With r2SCAN + SOC, we obtain for rhombohedral TlSrSeCl (space group R3m, No. 160) a SOC-corrected r2SCAN band gap of 2.71 eV. With r2SCAN + SOC, we obtain for tetragonal CuZn$_{2}$AlTe$_{4}$ (space group I-42m, No. 121) a SOC-corrected r2SCAN band gap of 1.53 eV.